Crystal	Space group	Case	Method	Remark	Result	experiment
C6H6N2O2Te	P-1	+2% biaxial strain in the (001) plane, other dimensions held	DD-r2SCANH	-	calculated band gap 4.33 eV	-
ScPt(110) (Pm-3m)/indium fluoride (10-11) (R-3c)	-	-	r2SCAN+rVV10	this method failed a lab check: work of separation	work of separation 2.78 J/m²	-
La2IrB2	Immm	-	DFT (PBEsol)	-	net magnetic moment 0.00 μB/atom	-
Ba4Ta2O9(0001) (P63/m) with a potassium hexachlorostannate (111) (Fm-3m) overlayer	-	-	r2SCAN+rVV10 with HSE06 band edges	-	valence offset (film less substrate) -2.63 eV; conduction offset (film less substrate) -4.54 eV	-
Ti8C5	R-3m	-	r2SCAN meta-GGA	-	nearest neighbours (Ti–C) 2.10 Å	-
orthorhombic Cu2MnGeSe4	-	-	DFT (PBEsol)	-	net magnetic moment 0.61 μB/atom	-
ordered Mg0.75Zn0.25Te	P-43m	fluorine on the tellurium site	r2SCAN+rVV10 with HSE06 band edges	-	emission width at 300 K (hole capture at charge -1) 0.48 eV	-
B1 magnesium oxide	-	no spin	r2SCAN meta-GGA	-	calculated band gap 5.68 eV	MgO (Fm-3m): band gap = 7.8 eV (direct)
Cu2Fe3P6TeO24	P1	-	r2SCAN+U	-	nearest neighbours (P–O) 1.49 Å; nearest neighbours (Cu–O) 1.89 Å; nearest neighbours (Fe–O) 1.90 Å; nearest neighbours (Te–O) 1.90 Å	-
C22H24Cl2N2O4	P-1	-	r2SCAN+rVV10 shifted to the HSE06 gap	-	refractive index at 589 nm (at 39° from c) 1.66; refractive index at 589 nm (at 45° from a) 1.76; refractive index at 589 nm (at 43° from b) 2.09	-
BaCaPd	P21/m	-	r2SCAN meta-GGA	-	states at the Fermi level 0.44 per eV per atom	-
La12Ni6Te	Im-3	-	r2SCAN meta-GGA	-	volume 28.6 Å³/atom	-
Nb3W2Mo4	I4/mmm	-	r2SCAN meta-GGA	-	net magnetic moment 0.00 μB/atom	-
Cu2ZrTe2S	C2/m	-	r2SCAN meta-GGA	-	formation energy -0.76 eV/atom	-
LiAl2O2N	Cmc21	-	an optimally tuned hybrid (PBE-based)	-	calculated excess of the least direct gap over the band gap, by the optimally tuned hybrid 0.00 eV; tuned share of exact exchange at short range 31.4 %; spread of the Wannier function that it's tuned on 1.24 Å²	-
KMn5Cl12	P21/m	-	r2SCAN+U+rVV10	-	net magnetic moment 1.33 μB/atom	-
Mg3PtAu2Ga3	P-62m	-	r2SCAN meta-GGA	-	bulk modulus 93 GPa	-
ordered Ta0.5Nb0.5As2	Cm	-	r2SCAN meta-GGA	-	formation energy -0.57 eV/atom	-
vanadium nitride (100) (Fm-3m)/tetraindium triselenide (010) (Pnnm)	-	-	r2SCAN+rVV10	-	shortest distance across 2.55 Å; interface dipole -0.68 eV	-
Cu2CdGeSe3S	Cm	hydrogen interstitial	r2SCAN with HSE06 band edges	further charges may be stable	transition level above valence band (+1/-1) 0.92 eV; transition level below conduction band (+1/-1) 0.09 eV	-
Ca3ScSn12	P4/mmm	-	r2SCAN meta-GGA	-	electrons per atom (filled shells, Sc 3d) 1.9; band centre from the Fermi level (filled shells, Sc 3d) -2.03 eV; electrons per atom (filled shells, Sn 5s) 1.6; band centre from the Fermi level (filled shells, Sn 5s) -6.97 eV; electrons per atom (filled shells, Sn 5p) 2.7; band centre from the Fermi level (filled shells, Sn 5p) -3.08 eV	-
BaSr2In2As4	C2/m	-	r2SCAN+rVV10 shifted to the HSE06 gap	-	calculated onset above band gap 0.19 eV; onset of direct absorption at 10 per μm 1.52 eV; direct absorption at 589 nm 32 per μm; efficiency of an ideal solar cell 0.5 μm thick by direct absorption 9.7 %	-
Li2HgP4O12	P21/c	-	r2SCAN shifted to the HSE06 gap	-	onset of direct absorption at 1 per μm 5.56 eV; calculated onset above band gap 0.31 eV; onset of direct absorption at 10 per μm 6.67 eV; direct absorption at 589 nm 0.00 per μm; efficiency of an ideal solar cell 0.5 μm thick by direct absorption 0.0 %	-
Ba3As2O8	R-3m	-	HSE06 hybrid DFT	-	calculated smallest direct gap 6.447 eV	-